[PBE] CrBaSe2 (Cmcm): formation energy = -1.2 eV per atom